First-principles data

crystal, space group, functional, remark, magnetic moment per formula unit [μB]
Li4CoN2, "Immm, #71", r2SCAN+rVV10, another spin order may be lower, 2.99